Simulation summary

diamond-cubic Ge (space group Fd-3m) | MACE-MPA-0 (machine-learned potential) | unit cell volume: 187.1 Å³ | number of atoms in the cell: 8
AgCuZnSiTe4 (space group I-4) | PET-OMAD-S (machine-learned potential) | unit cell volume (Z = 2): 442.6 Å³ | volume per atom: 27.66 Å³